According to DFT (PBEsol), TaReAl$_{10}$ (P312) has a volume of the conventional unit cell (Z = 1) of 184.0 Å³ and a volume per atom of 15.34 Å³.
At the HSE06 hybrid DFT level, ZrGe$_{7}$O$_{16}$ (P2) shows a unit-cell volume of 405.4 Å³, a number of atoms in the cell of 24 and a volume per atom of 16.89 Å³.
According to r2SCAN meta-GGA, ScGa$_{3}$Al$_{3}$N$_{7}$ (Cm) has a unit-cell volume of 318.8 Å³, a number of atoms in the cell of 28 and a volume per atom of 11.39 Å³.
At the r2SCAN+rVV10 level, zinc blende ZnO shows a volume of the conventional unit cell of 94.13 Å³ and a number of atoms in the cell of 8.
According to DFT (PBEsol), Nd$_{2}$FeCrO$_{6}$ (P4/mmm) has a conventional cell volume (Z = 1) of 108.1 Å³.
According to r2SCAN meta-GGA, NiHf$_{2}$N$_{2}$ (P$\bar{3}$m1) has a volume of the conventional unit cell of 71.35 Å³ and a number of formula units Z of 1.
At the HSE06 hybrid DFT level, W$_{3}$MoN$_{4}$ (P$\bar{6}$m2) shows a unit cell volume of 80.05 Å³, a number of formula units Z of 1 and a volume per atom of 10.01 Å³.
According to MEAM (force field), MgLi2 (Fd-3m) has a unit cell volume (24 atoms) of 494.4 Å³.
According to MACE-MPA-0 (machine-learned potential), K$_{6}$B$_{2}$As$_{3}$P (P1) has a cell volume V of 366.8 Å³, a number of atoms in the cell of 12 and a volume per atom of 30.57 Å³.
At the r2SCAN meta-GGA level, ZnZrN (Pmma) shows a volume of the conventional unit cell of 997.6 Å³, a number of formula units Z of 26 and a volume per atom of 12.79 Å³.
According to r2SCAN meta-GGA, RhPb (P$\bar{6}$2m) has a unit cell volume of 126.2 Å³, a number of formula units Z of 3 and a volume per atom of 21.03 Å³.
At the r2SCAN meta-GGA level, Ti4Nb2CN5 (P-3m1) shows a conventional cell volume (Z = 1) of 120.6 Å³.
According to SevenNet-0 (machine-learned potential), Ag$_{2}$ZnSnTe$_{4}$ (Fmm2) has a volume of the conventional unit cell (Z = 4) of 1061 Å³ and a volume per atom of 33.14 Å³.
According to r2SCAN+U, LiMnAlF6 (P321) has a unit cell volume of 291.9 Å³, a number of atoms in the cell of 27 and a volume per atom of 10.81 Å³.
At the DFT (PBEsol) level, Sr$_{2}$Fe$_{4}$GeP$_{3}$ (Amm2) shows a unit cell volume (Z = 2) of 321.3 Å³.
According to rVV10, BiTeBr (P63mc) has a cell volume V (Z = 2) of 214.7 Å³.
At the MACE-MPA-0 (machine-learned potential) level, TaNb$_{4}$ (C2/m) shows a unit cell volume (10 atoms) of 183.0 Å³.
According to DFT (PBEsol), K$_{2}$PdF$_{3}$Br (Amm2) has a conventional cell volume of 280.1 Å³ and a number of formula units Z of 2.
At the r2SCAN meta-GGA level, AlScIn$_{2}$N$_{4}$ (Cmmm) shows a cell volume of 181.1 Å³ and a number of atoms in the cell of 16.
According to HSE06 hybrid DFT, CsClF$_{6}$ (R$\bar{3}$m) has a cell volume V (hexagonal axes, Z = 3) of 451.1 Å³.
According to r2SCAN+SOC, BaSc$_{2}$As$_{2}$ (I4/mmm) has a unit-cell volume (Z = 2) of 270.8 Å³.
At the r2SCAN+rVV10 level, MoRu2Ni2 (I4mm) shows a cell volume (10 atoms) of 126.3 Å³.
According to DFT-LDA, matlockite-type BaFCl has a unit cell volume of 130.9 Å³ and a number of atoms in the cell of 6.
According to DFT-LDA, B1 hafnium(IV) carbide has a unit cell volume (Z = 4) of 95.77 Å³.